## Fr$_5$NpO$_6$ (C2/m)
r2SCAN+rVV10 results
E$_{form}$: -2.15 eV/atom

## YCu$_6$Au$_6$ (Immm)
DFT-r2SCAN results
principal component of the electric field gradient at the yttrium site: 1.68 ×10²¹ V/m²
EFG asymmetry (Y): 0.05

## tungstenite (WS$_2$) (P6$_3$/mmc), Vac$_\text{S}$
r2SCAN+rVV10 with HSE06 band edges results
(0/-) thermodynamic transition level above the valence band edge: 1.23 eV
(0/-) thermodynamic transition level below the conduction band edge: 0.43 eV

## Mg$_2$AlSbO$_6$ (R3), hole transport
r2SCAN + SOC results
thermopower at 300 K for a doping level of 1e+18 cm⁻³: 748 μV K⁻¹
thermopower at 300 K for a doping level of 1e+19 cm⁻³: 550 μV K⁻¹
thermopower at 300 K for a doping level of 1e+20 cm⁻³: 353 μV K⁻¹
thermopower at 300 K for a doping level of 1e+21 cm⁻³: 169 μV K⁻¹

## Na$_2$Cr$_2$PuS$_6$ (C2/m)
DFT-r2SCAN results
net spin moment: 0.91 μB per atom

## ordered ZnTe$_{0.2}$Se$_{0.8}$ (I$\bar{4}$m2), Se$_\text{i}$
r2SCAN with HSE06 band edges results
zero-phonon line energy E$_{ZPL}$ for capture of an electron by the defect with charge +1: 1.76 eV
Franck-Condon shift d$_{FC}$ for capture of an electron by a center of charge +1: 0.32 eV
average phonon energy for electron capture in charge state +1: 21 meV
Huang–Rhys factor S (lower bound, electron capture, q = +1): 15.2
classical CC-diagram barrier to nonradiative electron trapping by a defect of charge +1: 1.66 eV
vertical emission energy for radiative electron capture by the +1 state: 1.45 eV

## Ra$_2$La$_2$Fe$_4$O$_{11}$ (Cmmm)
DFT-HSE06 results
computed smallest direct gap: 3.61 eV
computed band-gap energy (incl. SOC): 3.31 eV

## Co4Ni4Pt (I4/mmm)
DFT-r2SCAN results
maximum local moment m$_{max}$: 2.02 μB
saturation magnetization: 1.24 T
absolute DOS spin polarization at E$_F$: 66 %
lowest energy among non-FM spin configurations, referenced to FM: 80 meV per magnetic atom

## CaF2 (Pnma), Sc on Ca's site
r2SCAN with HSE06 band edges results
(+/0) thermodynamic transition level above the valence band edge: 7.84 eV
(+/0) thermodynamic transition level below the conduction band edge: 2.18 eV
(0/-) thermodynamic transition level above the valence band edge: 9.30 eV
(0/-) thermodynamic transition level below the conduction band edge: 0.72 eV
(-/2-) thermodynamic transition level above the valence band edge: 9.91 eV

## Zr3MnO (Pm-3m)
DFT-r2SCAN results
a: 4.449 Å
ρ: 6.500 g/cc
mean NN distance: 2.409 Å
minimum first-shell distance around O: 2.224 Å
longest O bond length in the first coordination shell: 2.224 Å

## ZnP2N4 (R-3)
DFT-r2SCAN results
remark: without LO-TO splitting
ω$_{max}$(Γ): 1202 cm^-1

## CsHg$_3$Cl$_7$ (C2/m)
r2SCAN + SOC results
spin-splitting energy ΔE (VB): 0.00 meV
valence-band spin-splitting coefficient α: 0.00 eV Å
energy separation of the spin-split conduction bands: 0.00 meV
conduction-band spin-splitting constant α: 0.00 eV Å